First-principles data

With r2SCAN + spin-orbit coupling, we obtain for mobile holes (h⁺) in wurtzite aluminum antimonide [P63mc, hexagonal] (remark: The undoped crystal's own electrons and holes change the coefficient by 10 μV/K or more up to 10¹⁸ per cm³ at 900 K, and the second set's often at heavier doping and lower temperature too. Those values hang on the gap, and on giving electrons and holes the same relaxation time. r2SCAN usually makes a gap too narrow. HSE06 gives these bands a gap of 1.42 eV) a Seebeck coefficient at room temperature and a carrier concentration of 1e+18 cm⁻³ of 358 μV K⁻¹, a Seebeck coefficient at room temperature and a carrier concentration of 1e+19 cm⁻³ of 183 μV K⁻¹ and a Seebeck coefficient at room temperature and a carrier concentration of 1e+20 cm⁻³ of 86 μV K⁻¹.
Calculations on n-type conduction in Ba2O16Ti7 [R-3, rhombohedral] with r2SCAN + spin-orbit coupling (remark: The electrons are so heavy that they may hop rather than move in bands, which the calculation assumes) yield a Seebeck coefficient at room temperature and a carrier concentration of 1e+18 cm⁻³ of -812 μV K⁻¹, a Seebeck coefficient at room temperature and a carrier concentration of 1e+19 cm⁻³ of -614 μV K⁻¹, a Seebeck coefficient at room temperature and a carrier concentration of 1e+20 cm⁻³ of -415 μV K⁻¹ and a Seebeck coefficient at room temperature and a carrier concentration of 1e+21 cm⁻³ of -218 μV K⁻¹.
With HSE06 + spin-orbit coupling, we obtain for electrons in CaZn(AsO4)(OH) [P212121] a Seebeck coefficient at room temperature and a carrier concentration of 1e+18 cm⁻³ of -380 μV K⁻¹, a Seebeck coefficient at room temperature and a carrier concentration of 1e+19 cm⁻³ of -191 μV K⁻¹ and a Seebeck coefficient at room temperature and a carrier concentration of 1e+20 cm⁻³ of -58 μV K⁻¹.
With r2SCAN + spin-orbit coupling, we obtain for n-type conduction in ordered ZnSn0.5Ge0.5P2 [I-4, tetragonal] a Seebeck coefficient at room temperature and a carrier concentration of 1e+18 cm⁻³ of -401 μV K⁻¹, a Seebeck coefficient at room temperature and a carrier concentration of 1e+19 cm⁻³ of -219 μV K⁻¹, a Seebeck coefficient at room temperature and a carrier concentration of 1e+20 cm⁻³ of -117 μV K⁻¹ and a Seebeck coefficient at room temperature and a carrier concentration of 1e+21 cm⁻³ of -61 μV K⁻¹.
Calculations on n-type conduction in Bi2BrHoO4 [P4/mmm, tetragonal] with r2SCAN + spin-orbit coupling yield a Seebeck coefficient at room temperature and a carrier concentration of 1e+18 cm⁻³ of -340 μV K⁻¹, a Seebeck coefficient at room temperature and a carrier concentration of 1e+19 cm⁻³ of -158 μV K⁻¹ and a Seebeck coefficient at room temperature and a carrier concentration of 1e+20 cm⁻³ of -45 μV K⁻¹.
Calculations on holes in LaPdAs [P63/mmc] with r2SCAN + spin-orbit coupling (remark: The undoped crystal's own electrons and holes change the coefficient by 10 μV/K or more up to 10²⁰ per cm³ at 300 K, up to 10²⁰ at 600 K and up to 10²⁰ at 900 K, and the second set's often at heavier doping and lower temperature too. Those values, of which some even have their sign reversed, hang on the overlap, and on giving electrons and holes the same relaxation time. r2SCAN can close a real gap. HSE06 gives these bands no gap) yield a Seebeck coefficient at room temperature and a carrier concentration of 1e+18 cm⁻³ of -8 μV K⁻¹, a Seebeck coefficient at room temperature and a carrier concentration of 1e+20 cm⁻³ of 2 μV K⁻¹ and a Seebeck coefficient at room temperature and a carrier concentration of 1e+21 cm⁻³ of 14 μV K⁻¹.
With r2SCAN + spin-orbit coupling, we obtain for n-type conduction in In4IrSr [Pmma, orthorhombic] (remark: The undoped crystal's own electrons and holes change the coefficient by 10 μV/K or more up to 10²¹ per cm³ at 300 K, up to 10²¹ at 600 K and up to 10²¹ at 900 K, and the second set's often at heavier doping and lower temperature too. Those values, of which some even have their sign reversed, hang on the overlap, and on giving electrons and holes the same relaxation time. HSE06 gives these bands no gap) a Seebeck coefficient at room temperature and a carrier concentration of 1e+18 cm⁻³ of 1 μV K⁻¹, a Seebeck coefficient at room temperature and a carrier concentration of 1e+19 cm⁻³ of 1 μV K⁻¹, a Seebeck coefficient at room temperature and a carrier concentration of 1e+20 cm⁻³ of 2 μV K⁻¹ and a Seebeck coefficient at room temperature and a carrier concentration of 1e+21 cm⁻³ of 4 μV K⁻¹.
Calculations on holes in YCuSnS3 [P21/m] with r2SCAN + spin-orbit coupling yield a Seebeck coefficient at room temperature and a carrier concentration of 1e+18 cm⁻³ of 505 μV K⁻¹, a Seebeck coefficient at room temperature and a carrier concentration of 1e+19 cm⁻³ of 310 μV K⁻¹, a Seebeck coefficient at room temperature and a carrier concentration of 1e+20 cm⁻³ of 147 μV K⁻¹ and a Seebeck coefficient at room temperature and a carrier concentration of 1e+21 cm⁻³ of 74 μV K⁻¹.
With r2SCAN + spin-orbit coupling, we obtain for electrons in LaMgCuP2 [P3m1] (remark: The undoped crystal's own electrons and holes change the coefficient by 10 μV/K or more up to 10¹⁸ per cm³ at 600 K and up to 10¹⁹ at 900 K, and the second set's often at heavier doping and lower temperature too. Those values hang on the gap, and on giving electrons and holes the same relaxation time. r2SCAN usually makes a gap too narrow. HSE06 gives these bands a gap of 1.03 eV) a Seebeck coefficient at room temperature and a carrier concentration of 1e+18 cm⁻³ of -551 μV K⁻¹, a Seebeck coefficient at room temperature and a carrier concentration of 1e+19 cm⁻³ of -354 μV K⁻¹, a Seebeck coefficient at room temperature and a carrier concentration of 1e+20 cm⁻³ of -170 μV K⁻¹ and a Seebeck coefficient at room temperature and a carrier concentration of 1e+21 cm⁻³ of -63 μV K⁻¹.
With DFT-HSE06, we obtain for mobile holes (h⁺) in RbSe2Sm [R-3m, rhombohedral] a Seebeck coefficient at room temperature and a carrier concentration of 1e+18 cm⁻³ of 537 μV K⁻¹, a Seebeck coefficient at room temperature and a carrier concentration of 1e+19 cm⁻³ of 340 μV K⁻¹, a Seebeck coefficient at room temperature and a carrier concentration of 1e+20 cm⁻³ of 159 μV K⁻¹ and a Seebeck coefficient at room temperature and a carrier concentration of 1e+21 cm⁻³ of 35 μV K⁻¹.
Calculations on mobile holes (h⁺) in CuKSe3Zr [Cmcm, orthorhombic] with r2SCAN + spin-orbit coupling (remark: The undoped crystal's own electrons and holes change the coefficient by 10 μV/K or more up to 10¹⁹ per cm³ at 600 K and up to 10¹⁹ at 900 K, and the second set's often at heavier doping and lower temperature too. Those values hang on the gap, and on giving electrons and holes the same relaxation time. r2SCAN usually makes a gap too narrow. HSE06 gives these bands a gap of 0.96 eV) yield a Seebeck coefficient at room temperature and a carrier concentration of 1e+18 cm⁻³ of 473 μV K⁻¹, a Seebeck coefficient at room temperature and a carrier concentration of 1e+19 cm⁻³ of 279 μV K⁻¹, a Seebeck coefficient at room temperature and a carrier concentration of 1e+20 cm⁻³ of 107 μV K⁻¹ and a Seebeck coefficient at room temperature and a carrier concentration of 1e+21 cm⁻³ of 30 μV K⁻¹.
Calculations on n-type conduction in Mg3SSe2 [Cc, monoclinic] with HSE06 + spin-orbit coupling yield a Seebeck coefficient at room temperature and a carrier concentration of 1e+18 cm⁻³ of -304 μV K⁻¹, a Seebeck coefficient at room temperature and a carrier concentration of 1e+19 cm⁻³ of -128 μV K⁻¹ and a Seebeck coefficient at room temperature and a carrier concentration of 1e+20 cm⁻³ of -33 μV K⁻¹.
Calculations on n-type conduction in AuBaSbSr [F-43m, cubic] with HSE06 + spin-orbit coupling yield a Seebeck coefficient at room temperature and a carrier concentration of 1e+18 cm⁻³ of -490 μV K⁻¹, a Seebeck coefficient at room temperature and a carrier concentration of 1e+19 cm⁻³ of -294 μV K⁻¹, a Seebeck coefficient at room temperature and a carrier concentration of 1e+20 cm⁻³ of -122 μV K⁻¹ and a Seebeck coefficient at room temperature and a carrier concentration of 1e+21 cm⁻³ of -47 μV K⁻¹.
With HSE06 + spin-orbit coupling, we obtain for n-type conduction in H5K3Zn [I4/mcm, tetragonal] a Seebeck coefficient at room temperature and a carrier concentration of 1e+18 cm⁻³ of -566 μV K⁻¹, a Seebeck coefficient at room temperature and a carrier concentration of 1e+19 cm⁻³ of -369 μV K⁻¹, a Seebeck coefficient at room temperature and a carrier concentration of 1e+20 cm⁻³ of -180 μV K⁻¹ and a Seebeck coefficient at room temperature and a carrier concentration of 1e+21 cm⁻³ of -52 μV K⁻¹.
With r2SCAN + spin-orbit coupling, we obtain for mobile holes (h⁺) in tetragonal BiLaOS2 (remark: The undoped crystal's own electrons and holes change the coefficient by 10 μV/K or more up to 10¹⁸ per cm³ at 600 K and up to 10¹⁹ at 900 K, and the second set's often at heavier doping and lower temperature too. Those values, of which some even have their sign reversed, hang on the gap, and on giving electrons and holes the same relaxation time. r2SCAN usually makes a gap too narrow. HSE06 gives these bands a gap of 0.68 eV) a Seebeck coefficient at room temperature and a carrier concentration of 1e+18 cm⁻³ of 500 μV K⁻¹, a Seebeck coefficient at room temperature and a carrier concentration of 1e+19 cm⁻³ of 302 μV K⁻¹, a Seebeck coefficient at room temperature and a carrier concentration of 1e+20 cm⁻³ of 107 μV K⁻¹ and a Seebeck coefficient at room temperature and a carrier concentration of 1e+21 cm⁻³ of 31 μV K⁻¹.
With HSE06 + spin-orbit coupling, we obtain for n-type conduction in Mg2SnO4 (magnesium orthostannate) [P4122, tetragonal] a Seebeck coefficient at room temperature and a carrier concentration of 1e+18 cm⁻³ of -357 μV K⁻¹, a Seebeck coefficient at room temperature and a carrier concentration of 1e+19 cm⁻³ of -171 μV K⁻¹ and a Seebeck coefficient at room temperature and a carrier concentration of 1e+20 cm⁻³ of -49 μV K⁻¹.
With HSE06 + spin-orbit coupling, we obtain for mobile holes (h⁺) in ordered In0.125Ga0.875As [F-43m, cubic] a Seebeck coefficient at room temperature and a carrier concentration of 1e+18 cm⁻³ of 439 μV K⁻¹, a Seebeck coefficient at room temperature and a carrier concentration of 1e+19 cm⁻³ of 247 μV K⁻¹, a Seebeck coefficient at room temperature and a carrier concentration of 1e+20 cm⁻³ of 98 μV K⁻¹ and a Seebeck coefficient at room temperature and a carrier concentration of 1e+21 cm⁻³ of 38 μV K⁻¹.
With HSE06 + spin-orbit coupling, we obtain for holes in SrZrSe3 [Pnma] a Seebeck coefficient at room temperature and a carrier concentration of 1e+18 cm⁻³ of 384 μV K⁻¹, a Seebeck coefficient at room temperature and a carrier concentration of 1e+19 cm⁻³ of 197 μV K⁻¹, a Seebeck coefficient at room temperature and a carrier concentration of 1e+20 cm⁻³ of 67 μV K⁻¹ and a Seebeck coefficient at room temperature and a carrier concentration of 1e+21 cm⁻³ of 24 μV K⁻¹.
Calculations on n-type conduction in Ag2CuTaTe4 [P-42m, tetragonal] with r2SCAN + spin-orbit coupling (remark: The undoped crystal's own electrons and holes change the coefficient by 10 μV/K or more up to 10¹⁸ per cm³ at 900 K, and the second set's often at heavier doping and lower temperature too. Those values hang on the gap, and on giving electrons and holes the same relaxation time. r2SCAN usually makes a gap too narrow. HSE06 gives these bands a gap of 1.63 eV) yield a Seebeck coefficient at room temperature and a carrier concentration of 1e+18 cm⁻³ of -587 μV K⁻¹, a Seebeck coefficient at room temperature and a carrier concentration of 1e+19 cm⁻³ of -390 μV K⁻¹, a Seebeck coefficient at room temperature and a carrier concentration of 1e+20 cm⁻³ of -202 μV K⁻¹ and a Seebeck coefficient at room temperature and a carrier concentration of 1e+21 cm⁻³ of -68 μV K⁻¹.
With r2SCAN + spin-orbit coupling, we obtain for mobile holes (h⁺) in B2C2Ho [P4/mbm, tetragonal] (remark: The undoped crystal's own electrons and holes change the coefficient by 10 μV/K or more up to 10²¹ per cm³ at 300 K, up to 10²¹ at 600 K and up to 10²¹ at 900 K, and the second set's often at heavier doping and lower temperature too. Those values, of which some even have their sign reversed, hang on the overlap, and on giving electrons and holes the same relaxation time. r2SCAN can close a real gap. In the DFT code and without spin-orbit coupling, HSE06 gives these bands no gap) a Seebeck coefficient at room temperature and a carrier concentration of 1e+18 cm⁻³ of -5 μV K⁻¹, a Seebeck coefficient at room temperature and a carrier concentration of 1e+19 cm⁻³ of -5 μV K⁻¹, a Seebeck coefficient at room temperature and a carrier concentration of 1e+20 cm⁻³ of -5 μV K⁻¹ and a Seebeck coefficient at room temperature and a carrier concentration of 1e+21 cm⁻³ of -7 μV K⁻¹.
Calculations on electrons in delafossite LuAgO2 [R-3m] with HSE06 + spin-orbit coupling yield a Seebeck coefficient at room temperature and a carrier concentration of 1e+18 cm⁻³ of -425 μV K⁻¹, a Seebeck coefficient at room temperature and a carrier concentration of 1e+19 cm⁻³ of -233 μV K⁻¹, a Seebeck coefficient at room temperature and a carrier concentration of 1e+20 cm⁻³ of -81 μV K⁻¹ and a Seebeck coefficient at room temperature and a carrier concentration of 1e+21 cm⁻³ of -20 μV K⁻¹.
With HSE06 + spin-orbit coupling, we obtain for mobile holes (h⁺) in ordered Ge0.4375Si0.5625 [P1, triclinic] a Seebeck coefficient at room temperature and a carrier concentration of 1e+18 cm⁻³ of 430 μV K⁻¹, a Seebeck coefficient at room temperature and a carrier concentration of 1e+19 cm⁻³ of 242 μV K⁻¹, a Seebeck coefficient at room temperature and a carrier concentration of 1e+20 cm⁻³ of 110 μV K⁻¹ and a Seebeck coefficient at room temperature and a carrier concentration of 1e+21 cm⁻³ of 31 μV K⁻¹.
Calculations on mobile holes (h⁺) in C6H4AgN5 [P-1, triclinic] with HSE06 + spin-orbit coupling yield a Seebeck coefficient at room temperature and a carrier concentration of 1e+18 cm⁻³ of 688 μV K⁻¹, a Seebeck coefficient at room temperature and a carrier concentration of 1e+19 cm⁻³ of 490 μV K⁻¹, a Seebeck coefficient at room temperature and a carrier concentration of 1e+20 cm⁻³ of 293 μV K⁻¹ and a Seebeck coefficient at room temperature and a carrier concentration of 1e+21 cm⁻³ of 112 μV K⁻¹.
Calculations on mobile holes (h⁺) in AuNa2Sb [Cmcm, orthorhombic] with HSE06 + spin-orbit coupling yield a Seebeck coefficient at room temperature and a carrier concentration of 1e+18 cm⁻³ of 472 μV K⁻¹, a Seebeck coefficient at room temperature and a carrier concentration of 1e+19 cm⁻³ of 292 μV K⁻¹, a Seebeck coefficient at room temperature and a carrier concentration of 1e+20 cm⁻³ of 150 μV K⁻¹ and a Seebeck coefficient at room temperature and a carrier concentration of 1e+21 cm⁻³ of 45 μV K⁻¹.